{"compound": "β-lanthanum disulfide", "method": "DFT-r2SCAN", "unit cell volume (24 atoms) [Å³]": 559.7}
{"compound": "orthorhombic Mn2Re", "space_group": "No. 63", "method": "DFT-PBE", "unit-cell volume [Å³]": 146.5, "number of formula units Z": 4}